Calculated properties

Ag2PO3F (silver monofluorophosphate) (space group C2/c), excess electron self-trapped as a small polaron by r2SCAN meta-GGA (remark: no self-trapped carrier was found) -> trapping energy E_trap 0.00 eV
Bi5O7(NO3) (pentabismuth heptaoxide nitrate) (space group P21/c), excess electron self-trapped as a small polaron by r2SCAN meta-GGA -> trapping energy E_trap 1.01 eV, E_c − E_t 2.43 eV, lattice distortion energy 1.42 eV
BiScS3 (bismuth scandium sulfide) (space group P21/m), hole trapped by its own lattice distortion by r2SCAN+rVV10 (remark: no self-trapped carrier was found) -> trapping energy E_trap 0.00 eV
Sc2Se3 (scandium(III) selenide) (space group C2/m), hole trapped by its own lattice distortion by r2SCAN meta-GGA (remark: no self-trapped carrier was found) -> trapping energy E_trap 0.00 eV
Sc2TeS2 (space group Immm), excess electron self-trapped as a small polaron by r2SCAN+rVV10 (remark: no self-trapped carrier was found) -> trapping energy E_trap 0.00 eV
CaGeO3 wollastonite (space group P-1), self-trapped hole by r2SCAN meta-GGA -> trapping energy E_trap 0.74 eV, E_t − E_v 2.05 eV, lattice distortion energy 1.31 eV
wurtz-kesterite Li2ZnSnSe4, hole trapped by its own lattice distortion by r2SCAN meta-GGA (remark: no self-trapped carrier was found) -> trapping energy E_trap 0.00 eV
luzonite-type InGa3P4, excess electron self-trapped as a small polaron by r2SCAN meta-GGA (remark: no self-trapped carrier was found) -> trapping energy E_trap 0.00 eV
NiAs-type BaO (space group P63/mmc), self-trapped electron by r2SCAN meta-GGA (remark: no self-trapped carrier was found) -> trapping energy E_trap 0.00 eV
Ca5Ga6O14 (calcium gallium oxide) (space group Cmc21), hole trapped by its own lattice distortion by r2SCAN meta-GGA -> trapping energy E_trap 1.09 eV, E_t − E_v 2.52 eV, lattice distortion energy 1.43 eV
NbS4 (space group C2/c), self-trapped hole by r2SCAN+rVV10 (remark: no self-trapped carrier was found) -> trapping energy E_trap 0.00 eV
InAlAs2 (indium aluminum arsenide) (space group R3m), excess electron self-trapped as a small polaron by r2SCAN+rVV10 (remark: no self-trapped carrier was found) -> trapping energy E_trap 0.00 eV
RbZnBe3F9 (rubidium zinc beryllium fluoride) (space group P-6c2), excess electron self-trapped as a small polaron by r2SCAN meta-GGA -> trapping energy E_trap 0.97 eV, E_c − E_t 3.73 eV, lattice distortion energy 2.76 eV, barrier height for site-to-site hopping 0.83 eV
Ca2Mg(PO4)2·2H2O (space group P-1), self-trapped hole by r2SCAN meta-GGA -> trapping energy E_trap 1.02 eV, E_t − E_v 2.48 eV, lattice distortion energy 1.46 eV, barrier height for site-to-site hopping 0.43 eV
Mg2InSbN4 (space group Pmn21), excess electron self-trapped as a small polaron by r2SCAN meta-GGA (remark: no self-trapped carrier was found) -> trapping energy E_trap 0.00 eV
BiPO4 (bismuth(III) phosphate) (space group P21/m), excess electron self-trapped as a small polaron by r2SCAN meta-GGA -> trapping energy E_trap 0.85 eV, E_c − E_t 2.39 eV, lattice distortion energy 1.54 eV, barrier height for site-to-site hopping 0.56 eV
CaMg3SiN4 (space group I41/a), hole trapped by its own lattice distortion by r2SCAN meta-GGA -> trapping energy E_trap 0.24 eV, E_t − E_v 1.02 eV, lattice distortion energy 0.78 eV
ZnSnAsP (space group I212121), excess electron self-trapped as a small polaron by r2SCAN meta-GGA (remark: no self-trapped carrier was found) -> trapping energy E_trap 0.00 eV
Zr2N2Se (space group P63/mmc), hole trapped by its own lattice distortion by r2SCAN meta-GGA (remark: no self-trapped carrier was found) -> trapping energy E_trap 0.00 eV
Ca5Si2O8(CO3) (space group P21/c), self-trapped electron by r2SCAN meta-GGA -> trapping energy E_trap 1.96 eV, E_c − E_t 4.59 eV, lattice distortion energy 2.63 eV, barrier height for site-to-site hopping 1.13 eV
Sr2YSbO6 (space group P21/c), self-trapped electron by r2SCAN meta-GGA -> trapping energy E_trap 0.75 eV, E_c − E_t 2.24 eV, lattice distortion energy 1.49 eV, barrier height for site-to-site hopping 0.54 eV
K2Ca6Si4O15 (space group P2/c), self-trapped electron by r2SCAN meta-GGA -> trapping energy E_trap 0.37 eV, E_c − E_t 3.19 eV, lattice distortion energy 2.82 eV
CuPt-ordered In2AsP, hole trapped by its own lattice distortion by r2SCAN+rVV10 (remark: no self-trapped carrier was found) -> trapping energy E_trap 0.00 eV
CaIrO3-type magnesium metagermanate, hole trapped by its own lattice distortion by r2SCAN meta-GGA -> trapping energy E_trap 0.98 eV, E_t − E_v 2.47 eV, lattice distortion energy 1.49 eV
W7MoSe16 (space group P-6m2), self-trapped hole by r2SCAN+rVV10 (remark: no self-trapped carrier was found) -> trapping energy E_trap 0.00 eV
Rb2Pd3Se4 (space group Fddd), self-trapped hole by r2SCAN+rVV10 (remark: no self-trapped carrier was found) -> trapping energy E_trap 0.00 eV
CoSb2-type rhodium diphosphide, hole trapped by its own lattice distortion by r2SCAN meta-GGA (remark: no self-trapped carrier was found) -> trapping energy E_trap 0.00 eV
C6H12O2 (space group P-1), self-trapped hole by r2SCAN+rVV10 -> trapping energy E_trap 0.48 eV, E_t − E_v 1.11 eV, lattice distortion energy 0.63 eV, barrier height for site-to-site hopping 0.22 eV
Cs2GeCl6 (cesium hexachlorogermanate) (space group Fm-3m), excess electron self-trapped as a small polaron by r2SCAN+rVV10 -> trapping energy E_trap 0.39 eV, E_c − E_t 1.42 eV, lattice distortion energy 1.03 eV
alpha-La2WO6, hole trapped by its own lattice distortion by r2SCAN meta-GGA -> trapping energy E_trap 0.93 eV, E_t − E_v 2.25 eV, lattice distortion energy 1.32 eV
BiTeO4 (space group C2), excess electron self-trapped as a small polaron by r2SCAN meta-GGA -> trapping energy E_trap 0.64 eV, E_c − E_t 1.86 eV, lattice distortion energy 1.22 eV, barrier height for site-to-site hopping 0.64 eV
PtSi3P2 (space group P1), excess electron self-trapped as a small polaron by r2SCAN meta-GGA (remark: no self-trapped carrier was found) -> trapping energy E_trap 0.00 eV